First-principles data

Formula; Symmetry; Functional; Wavenumber of the lowest-lying optical phonon at the Brillouin zone centre (negative if imaginary) [1/cm]
tetragonal CuSiSr; I4_1md; PBEsol; 102.2